{"formula": "Nd2ONCl", "sg": "#156", "xc": "DFT-r2SCAN", "hole mass (in the ab plane) [m_e]": 3.0, "hole mass (along c) [m_e]": 20}
{"formula": "diamond-cubic Ge", "sg": "Fd-3m", "case": "In on Ge's site next to In on Ge's site", "xc": "DFT-HSE06", "binding energy (positive if they attract) (In_Ge(-1) + In_Ge(-1) + 2 h⁺ → In_Ge–In_Ge(0)) [eV]": 0.13, "binding energy (positive if they attract) (In_Ge(-1) + In_Ge(-1) + h⁺ → In_Ge–In_Ge(-1)) [eV]": -0.14, "binding energy (positive if they attract) (In_Ge(-1) + In_Ge(-1) → In_Ge–In_Ge(-2)) [eV]": -0.70}
{"formula": "HgBeS2", "sg": "#122", "xc": "DFT-r2SCAN", "theoretical band gap [eV]": 1.89}
{"formula": "MnNi4Cu", "sg": "P21/m", "xc": "r²SCAN + SOC", "spin magnetisation [T]": 1.09}
{"formula": "NaHgCdGaPo4", "sg": "I-4", "xc": "HSE06+D3", "theoretical least direct gap [eV]": 0.27, "density [g/cm³]": 7.23, "energy above competing phases [meV/atom]": 82}
{"formula": "V3WIr4", "sg": "Cmmm", "xc": "DFT-r2SCAN", "colour CIELAB (L*)": 82, "colour CIELAB (a*)": -1, "colour CIELAB (b*)": -1, "colour CIELAB (C*)": 2}
{"formula": "BaNiO2", "sg": "#63", "case": "H in an interstitial position, growth conditions giving the lowest defect formation energy", "xc": "r²SCAN with HSE06 band edges", "remark": "further charges may be stable", "formation energy with Fermi level at valence band top (charge +1) [eV]": 0.03, "formation energy with Fermi level at valence band top (charge -1) [eV]": 2.69}
{"formula": "antiperovskite Sr3GeO", "sg": "#62", "xc": "HSE06 + SOC", "undoped conductivity over relaxation time (a, 600 K) [×10¹⁸ per Ω m s]": 0.0033, "undoped conductivity over relaxation time (a, 900 K) [×10¹⁸ per Ω m s]": 0.068, "undoped conductivity over relaxation time (b, 600 K) [×10¹⁸ per Ω m s]": 0.0045, "undoped conductivity over relaxation time (b, 900 K) [×10¹⁸ per Ω m s]": 0.081, "undoped conductivity over relaxation time (c, 600 K) [×10¹⁸ per Ω m s]": 0.0033, "undoped conductivity over relaxation time (c, 900 K) [×10¹⁸ per Ω m s]": 0.068}
{"formula": "CaThI6", "sg": "#12", "case": "2D sheet, layer count 3", "xc": "HISS+SOC", "surface electron affinity [eV]": 3.53}
{"formula": "C15H10BrClO", "sg": "#2", "xc": "r²SCAN+rVV10", "nearest neighbours (C–H) [Å]": 1.08, "nearest neighbours (C–O) [Å]": 1.23, "nearest neighbours (C–C) [Å]": 1.35, "nearest neighbours (C–Cl) [Å]": 1.73, "nearest neighbours (C–Br) [Å]": 1.90}
{"formula": "Mg4Ga", "sg": "#74", "xc": "DFT-r2SCAN", "nearest neighbours (Mg–Mg) [Å]": 2.87, "nearest neighbours (Mg–Ga) [Å]": 2.97}
{"formula": "NbTe2", "sg": "Fmm2", "lab value": "NbTe2 (phase not stated): band gap = 0 eV (metallic, no gap)", "xc": "SCAN+rVV10", "theoretical band gap [eV]": 0.00}